Computed values

In2TeS2 in #109, p-type carriers; r2SCAN + SOC; thermoelectric power at 600 K and a carrier density of 1e+18 cm⁻³: 745 μV K⁻¹; thermoelectric power at 600 K and a carrier density of 1e+19 cm⁻³: 547 μV K⁻¹; thermoelectric power at 600 K and a carrier density of 1e+20 cm⁻³: 350 μV K⁻¹; thermoelectric power at 600 K and a carrier density of 1e+21 cm⁻³: 161 μV K⁻¹
CsLi2BiBr6 in #148; MS1; electron band mass: 0.96 m_e